Computed values

Q: What does r²SCAN give for Y3In2Ga3O12 (Ia-3d)?
A: The energy above hull is 0.0 meV/atom, the cohesive energy is 5.73 eV/atom and the density is 5.98 g/cm³.